formula; symmetry; case; theory; remark; result
K3BiO4; P-1; -; HSE06 hybrid DFT; -; calculated electronic band gap 2.92 eV
Sr8Hf7TiN16; C2/m; (100) surface; r2SCAN meta-GGA; -; γ_surf 0.76 J/m²
RbBrF; I4/mmm; -; PET-MAD-S 1.6 (machine-learned potential); -; frequency of the lowest Γ-point optical mode (negative values denote imaginary frequencies) 43.92 cm^-1
tetragonal ZnSnAs2(110)/tetragonal CdGeAs2(110) interface; -; -; r2SCAN+rVV10 with dielectric-dependent hybrid r2SCAN band edges; not checked against measurements; "VBO (ZnSnAs2 − CdGeAs2) 0.06 eV; CBO (ZnSnAs2 − CdGeAs2) 0.23 eV"
TiAgAl; Imma; -; r2SCAN meta-GGA; -; "ratio of absorption cross-section to particle volume for a small sphere suspended in water at wavelengths of 400 to 700 nm 21 μm²/μm³; ratio of absorption cross-section to particle volume for a small sphere suspended in water at wavelengths of 700 to 1350 nm 5.7 μm²/μm³"
VPd6Tl; P4/mmm; -; r2SCAN meta-GGA; -; modulus of the V atomic spin moment with SO coupling 1.59 Bohr magnetons
Sb2Se2S(100) surface; Pnma; -; r2SCAN+rVV10; -; surface ionisation energy 5.44 eV
AgCuF6; R-3; -; HSE06 hybrid DFT; -; frequency of the lowest Γ-point optical mode (negative values denote imaginary frequencies) 119.3 cm^-1
MgSb2F12 (magnesium hexafluoroantimonate); P-1; -; r2SCAN+rVV10 and r2SCAN; -; "wavenumber of the most intense infrared band 603 cm^-1; absolute infrared intensity of the most intense band 477 km/mol; total infrared intensity 3063 km/mol; maximum polar-mode LO frequency ω_LO 729 cm^-1"
Zr2PdIn; P4/mmm; -; r2SCAN meta-GGA; -; "λ_dip (reflectance) 400 nm; R_min at the reflectivity dip 41 %"
Ba3OsO7; P4/mbm; -; r2SCAN meta-GGA; -; "energy above the ground-state hull 33 meV/atom; cohesive energy per atom 5.33 eV atom⁻¹; theoretical density 6.79 g/cm^3; ΔH_f (incl. SOC) -2.228 eV atom⁻¹"
Zr4GeC3; P63/mmc; -; r2SCAN meta-GGA; -; ρλ figure of merit along the worst transport axis 20.6 ×10⁻¹⁶ Ω m²
Cs2CuNiCl6; I4/mmm; -; r2SCAN+U+rVV10; -; hole eff. mass (ab plane) 0.61 m_e
RbMgPdCl6; C2; -; r2SCAN+rVV10; -; "density of states effective mass for electrons 6.6 m_e; conduction band effective density of states N_c at 300 K 4.3e+20 cm⁻³; separation between the lowest conduction band and the next one of the same spin 4.41 eV; energy of the opposite-spin conduction band minimum above the CBM 0.18 eV; hole effective mass m_h* 11 m_e; m*_DOS,h 7.0 m_e"
MoO3 (molybdenum trioxide); Pna21; oxygen monovacancy, site 4a at 0.25 0.77 0.54, in the growth that favours it most; r2SCAN with HSE06 band edges; further charges may be stable; formation energy (charge +2, Fermi level at VBM) -4.00 eV
Au2Al2Se3S; C2; -; r2SCAN shifted to the HSE06 gap; -; "direct absorption onset at α = 1 μm⁻¹ 3.13 eV; calculated offset of the absorption onset above the band gap 0.41 eV; direct absorption onset at α = 10 μm⁻¹ 3.49 eV; α_direct at λ = 589 nm 0.00 per μm; ideal solar conversion efficiency of a 0.5 micron thick PV cell without phonon-assisted absorption 3.1 %"
BaPbSn2Se4; P2/m; -; r2SCAN+rVV10; -; electron effective mass 0.16 m_e
BeCu3Te4; P-43m; -; N12; -; DOS near E_F (about ±0.2 eV) 0.587 states/eV per atom
NiPt2Sn4; C2/m; -; r2SCAN meta-GGA; -; "unscreened Drude plasma frequency ħω_p 5.33 eV; lowest bare plasma energy over all polarisations 4.35 eV; lowest plasmon energy 15.09 eV; plasmonic FOM (−Re ε/Im ε) at 633 nm 0.30; solar-weighted absorptance of an optically thick sample 34 %; luminous transmittance of a 10 nm thick film 23 %"
C18H16S2; P-1; -; HSE06 hybrid DFT; -; "calculated E_g (direct) 2.43 eV; calculated energy gap including spin-orbit interaction 2.41 eV"
tetragonal Cu2ZnGeSe4(001) grown on tetragonal AgAuF4(100); -; -; r2SCAN+rVV10; -; "ideal work of separation (W_sep) 0.47 J/m²; minimum atom–atom distance between film and substrate 2.09 Å; interfacial dipole shift -1.47 eV"
Pb(001)/LiF(110) interface; -; -; r2SCAN+rVV10 with HSE06 band edges; -; Schottky barrier Φ_n 6.07 eV
MoCr2Rh5; I4/mmm; -; r2SCAN meta-GGA; -; ΔE_f -0.11 eV atom⁻¹
TlPu2I6; P-31m; -; r2SCAN+rVV10; -; electron effective mass 19.00 m_e
IrNiIn4; P4/mmm; -; OFR2; -; ΔE_f -0.22 eV atom⁻¹
Na2MgCl4; Pbam; -; r2SCAN meta-GGA; -; "electron Fröhlich coupling constant 3.23; electron polaron stabilization energy 109 meV; effective mass of the electron polaron 0.79 m_e; hole Fröhlich parameter α_h 10.0; effective LO phonon energy ħω_LO 32 meV"
Al4SnSe7; Pc; -; r2SCAN+rVV10 shifted to the HSE06 gap; -; "direct absorption onset at α = 1 μm⁻¹ 3.44 eV; calculated offset of the absorption onset above the band gap 0.23 eV; direct absorption onset at α = 10 μm⁻¹ 3.61 eV; α_direct at λ = 589 nm 0.00 per μm; ideal solar conversion efficiency of a 0.5 micron thick PV cell without phonon-assisted absorption 1.4 %"
Cr2Mn3Al; P4/mmm; vanadium atom occupying a chromium lattice site, 1 in 8; DFT (PBEsol); -; DOS near E_F (about ±0.4 eV) 0.801 states/eV per atom
RhIr7; Fm-3m; -; r2SCAN meta-GGA; -; ΔE_f -0.01 eV atom⁻¹
LiF; -; neutral F vacancy, rock-salt, charge 0, unpaired electrons: 1; CCSD(T) embedded in RPA+; not checked against measurements; formation energy relative to ½ F2(g) 7.78 eV
double perovskite Ba2TmNbO6; -; europium atom occupying a thulium lattice site; r2SCAN with HSE06 band edges; -; "number of unpaired electrons outside 4f shells in charge state +2 4; number of unpaired electrons outside 4f shells in charge state +1 5; number of unpaired electrons outside 4f shells in charge state 0 6; number of unpaired electrons outside 4f shells in charge state -1 7"
FeGaAl; Pmmm; -; DFT (PBEsol); -; magnetic moment per atom 0.00 μB/atom